DFT results

Within r²SCAN, Pd3CuAu4 (space group C2/m) is found to have a DOS(EF) of 0.31 per eV per atom.